First-principles data

Au2NiSc in I-4m2, no. 119 by r2SCAN -> E_hull 113 meV per atom, cohesive energy 4.42 eV/atom, electronic density of states at the Fermi level N(E_F) 0.32 per eV per atom, γ_band 3.00 mJ/(mol K²), density 12.92 g/cc, energy of formation including the spin-orbit interaction -0.568 eV/atom
LaNi2B in P6222 by r2SCAN -> E_hull 72 meV per atom, cohesive energy 5.22 eV/atom, electronic density of states at the Fermi level N(E_F) 0.50 per eV per atom, γ_band 4.76 mJ/(mol K²), density 7.70 g/cc
Hf2InZr3 in Pmc21, no. 26 by r2SCAN -> E_hull 85 meV per atom, cohesive energy 5.48 eV/atom, electronic density of states at the Fermi level N(E_F) 0.93 per eV per atom, γ_band 13.08 mJ/(mol K²), density 9.07 g/cc, energy of formation including the spin-orbit interaction -0.117 eV/atom
ordered Hf0.5Zr0.5Ru in Fm-3m, no. 225 by r2SCAN -> E_hull 1 meV per atom, cohesive energy 6.95 eV/atom, electronic density of states at the Fermi level N(E_F) 0.19 per eV per atom, γ_band 0.90 mJ/(mol K²), density 11.47 g/cc, energy of formation including the spin-orbit interaction -0.795 eV/atom